Computed values

We ran GGA-PBEsol on TiGeSi [P2₁/c, #14] and found that its cell volume is 176.1 Å³, its number of formula units Z is 4 and its volume per atom is 14.67 Å³.

When HfSnSi2O8 [I-4m2] is calculated with GGA-PBEsol, the cell volume (Z = 2) is 257.9 Å³ and the volume per atom is 10.75 Å³.